First-principles data

r2SCAN meta-GGA predicts that the 119Sn Mössbauer spectrum of La6Ag5Sn [Immm] has an isomer shift against CaSnO3 or SnO2 (Sn) of 1.95 mm/s, a quadrupole splitting (Sn) of -0.17 mm/s, a field gradient Vzz (Sn) of 1.80 ×10²¹ V/m² and a field gradient's asymmetry (Sn) of 0.91.
HSE06 with spin–orbit coupling gives the InSb/InAlSb (In content 81.25%) interface (substrate: InP₀.₁₈₇₅Sb₀.₈₁₂₅(001)) an electron barrier from the first layer into the second of 0.210 eV, a hole barrier from the first layer into the second of 0.123 eV, a calculated first layer's gap of 0.108 eV and a calculated second layer's gap of 0.441 eV.